Computed values

At the DFT-r2SCAN level, the (11-20) facet of Ru-Ir-Co compound Ru2IrCo (space group P-6m2) (4.0-Å-thick slab) shows a density of electronic states g(E) within roughly 0.2 eV on either side of the Fermi level of 0.963 states/eV per atom, a near-E_F spin polarization of -3.63 % and a largest atomic spin magnetic moment of 2.183 Bohr magnetons.
At the DFT-r2SCAN level, the Mg-In compound Mg7In5 (space group C2/m) shows a stiffness coefficient c44 of 8.1 GPa, a stiffness coefficient c55 of 11.8 GPa, a stiffness coefficient c66 of 16.7 GPa, a stiffness coefficient c15 of 0.7 GPa, a stiffness coefficient c25 of 0.0 GPa and a stiffness coefficient c35 of 2.8 GPa.
According to r2SCAN+rVV10, the hafnium telluride Hf2Te3 (space group R-3) has an absorption cross section per unit volume of a small sphere in water from 400 to 700 nm of 14 μm²/μm³ and an absorption cross section per unit volume of a small sphere in water from 700 to 1350 nm of 8.8 μm²/μm³.
According to r2SCAN+rVV10, the magnesium zirconium antimonide MgZrSb2 (space group P-3m1) has a stiffness coefficient c11 of 103 GPa, a stiffness coefficient c12 of 45.4 GPa, a stiffness coefficient c13 of 49.9 GPa, a stiffness coefficient c33 of 114 GPa, a stiffness coefficient c44 of 55.8 GPa and a stiffness coefficient c14 of 0.5 GPa.
According to r2SCAN+SOC, the yttrium rhodium germanide YRhGe2 (space group Immm) (remark: The undoped crystal's own electrons and holes change the coefficient by 10 μV/K or more up to 10²¹ per cm³ at 300 K, up to 10²¹ at 600 K and up to 10²¹ at 900 K, and the second set's often at heavier doping and lower temperature too. Those values, of which some even have their sign reversed, hang on the overlap, and on giving electrons and holes the same relaxation time) has an a-axis Seebeck coefficient α_a (undoped, T = 300 K) of 2 μV K⁻¹, an a-axis Seebeck coefficient α_a (undoped, T = 600 K) of 3 μV K⁻¹, an a-axis Seebeck coefficient α_a (undoped, T = 900 K) of 2 μV K⁻¹, an intrinsic Seebeck coefficient along the b axis at 300 K of -25 μV K⁻¹, an intrinsic Seebeck coefficient along the b axis at 600 K of -41 μV K⁻¹ and an intrinsic Seebeck coefficient along the b axis at 900 K of -44 μV K⁻¹.
At the DFT-r2SCAN level, the (101) facet of Cd2PCl (space group I-42d) (remark: perhaps lowered by a distortion) shows a surface energy γ of 0.40 J/m².
According to r2SCAN+SOC, C7H7ClCuNO2 (space group P21/c) has a r2SCAN E_g w/ SOC of 1.21 eV.
At the r2SCAN+rVV10 level, C4H5ON2Br (space group P-1) shows an average volume of carbon atoms by Bader partitioning of 8.4 Å3, an average volume of hydrogen atoms by Bader partitioning of 5.2 Å3, an average volume of oxygen atoms by Bader partitioning of 13.7 Å3, an average volume of nitrogen atoms by Bader partitioning of 15.1 Å3 and an average volume of bromine atoms by Bader partitioning of 35.0 Å3.
At the optB88-vdW level, the niobium silicide NbSi (space group P63/mmc) shows a density of electronic states g(E) within roughly 0.4 eV on either side of the Fermi level of 0.624 states/eV per atom.
According to r2SCAN+rVV10, Tl2US2Br4 (space group C2/m) has an energy separation ΔE to the next valence band of 0.02 eV.
At the r2SCAN+rVV10 level, the potassium dysprosium holmium selenide K2DyHoSe4 (space group P2/m) shows an average volume of potassium atoms by Bader partitioning of 21.1 Å3, an average volume of dysprosium atoms by Bader partitioning of 16.5 Å3, an average volume of holmium atoms by Bader partitioning of 16.1 Å3 and an average volume of selenium atoms by Bader partitioning of 37.8 Å3.
According to DFT-HSE06, the In 3d5/2 core level of ordered In0.875Al0.125P (space group F-43m) has a VBM-referenced binding energy (BE) of 441.03 eV.
According to r2SCAN with HSE06 band edges, IrGa on InP(001) (remark: this method failed its lab check) has a Schottky barrier to the conduction band of 0.35 eV and a Schottky barrier to the valence band of 0.99 eV.
At the r2SCAN+rVV10 level, the potassium gold selenide KAuSe (space group Cmcm) shows a frequency of the highest phonon mode of 246 1/cm and a highest zone-centre LO frequency of 246 1/cm.
According to r2SCAN's bands fitted to HSE06's (with spin-orbit coupling), Ba3GaN3 (space group P21/c) (temperature: 900, bands: hse06, carriers: electrons, doping: 19) has an E_g of the adopted band structure in HSE06 with spin-orbit interaction of 2.30 eV.
According to DFT-r2SCAN, the 99Ru nuclear gamma resonance (NGR) spectrum of Sc-Ru-Be compound ScRu2Be2 (space group P4/mbm) has a ruthenium isomer shift referenced to metallic ruthenium of -0.29 mm/s, a quadrupole coupling eQV_zz at the Ru site of -0.63 mm/s, a ruthenium electric field gradient (V_zz) of -8.08 ×10²¹ V/m² and a η_Q(Ru) of 0.55.
According to DFT-r2SCAN, the calcium palladium platinum antimonide Ca2PdPt4Sb3 (space group P-4m2) has a Fermi-level DOS including spin-orbit effects of 0.48 per eV per atom.
At the DFT-r2SCAN level, YCu6Ge2 (space group P4/mmm) shows a Ge 4p orbital occupancy per atom of 3.3 and a Ge 4p-band center vs. E_F (occupied states) of -3.77 eV.
At the DFT-HSE06 level, FeRhTeO6 (space group P42nm) shows a calculated smallest valence-to-conduction band separation at the same k-point of 2.43 eV and a calculated energy gap including spin-orbit interaction of 2.44 eV.
At the HSE06+SOC level, electron carriers in calcium titanium nitride CaTiN2 (space group Pmmn) shows a thermoelectric power at 300 K and a carrier density of 1e+18 cm⁻³ of -478 μV K⁻¹, a thermoelectric power at 300 K and a carrier density of 1e+19 cm⁻³ of -280 μV K⁻¹ and a thermoelectric power at 300 K and a carrier density of 1e+20 cm⁻³ of -91 μV K⁻¹.
According to r2SCAN with HSE06 band edges, LaIr2 in contact with InGaP2 (001) (remark: this method failed its lab check) has a Schottky barrier to the conduction band of 0.75 eV and a Schottky barrier to the valence band of 0.99 eV.
According to DFT-r2SCAN, the Ta-Fe-Rh compound TaFe2Rh (space group P4/mmm) has a real relative permittivity (n² − k²) at 633 nm of 17 and an imaginary dielectric function ε_2(633 nm) of 31.
At the DFT-r2SCAN level, Y2IrCuGa4 (space group Amm2) shows a CIELAB lightness of 77, a CIE 1976 a* coordinate of -1, a b* of 6 and a C*_ab of 6.
At the DFT-r2SCAN level, the Nb-Ru-Pt compound Nb2Ru3Pt3 (space group Pmmm) shows an absorption cross section per unit volume of a small sphere in water from 400 to 700 nm of 6.5 μm²/μm³ and an absorption cross section per unit volume of a small sphere in water from 700 to 1350 nm of 2.7 μm²/μm³.
According to r2SCAN+rVV10, the Ga-Sn-Bi compound GaSnBi2 (space group P4/mmm) has a max. NQR freq. (Bi) of 26.4 MHz.
At the PET-MAD-S 1.6 (machine-learned potential) level, HfNbN2 (space group P63/mmc) shows an E_f of -1.63 eV atom⁻¹.
At the PET-OMat-S (machine-learned potential) level, the zirconium palladium silicide Zr3PdSi3 (space group C2/m) shows a B_0 of 147 GPa.
At the DFT-HSE06 level, the (100) facet of chromium tin oxide CrSnO4 (space group I-4m2) (3.8-Å-thick slab) shows a magnetization M of 0.33 μB/atom.
According to r2SCAN with HSE06 band edges, the point defect V_Ga in ordered Ga0.5Al1.5O3 (space group P-1) (remark: further charges may be stable) has a 0–0 transition energy for hole capture starting from charge state -3 of 3.08 eV, a d_FC (hole capture, initial charge state -3) of 0.74 eV, a mean phonon energy E_ph for capture of a hole by the -3 charge state of 70 meV, a HR factor S, lower limit (h⁺ capture, charge state -3) of 10.5, a classical barrier for nonradiative hole capture in charge state -3 of 1.85 eV and an emission maximum assuming radiative hole capture by a center of charge -3 of 2.34 eV.
At the DFT-r2SCAN level, the nickel aluminum silicide Ni8AlSi2 (space group Immm) shows a hyperbolic bandwidth of 0.00 eV and a mean imaginary part of the interband dielectric function from 800 to 2500 nm of 50.
According to r2SCAN, from the Fermi surface, the Cs-Ni-Pb compound CsNiPb4 (space group I4/mcm) has a mean plasma energy ħω_p of 2.77 eV.
At the DFT-r2SCAN level, the Sr-La-Au-Sn compound SrLaAuSn (space group F-43m) shows a La 5d orbital occupancy per atom of 2.1, a La 5d-band center vs. E_F (occupied states) of -2.50 eV, a La 4f orbital occupancy per atom of 0.2, a La 4f-band center vs. E_F (occupied states) of -1.55 eV, an Au 5d orbital occupancy per atom of 9.8 and an Au 5d-band center vs. E_F (occupied states) of -4.53 eV.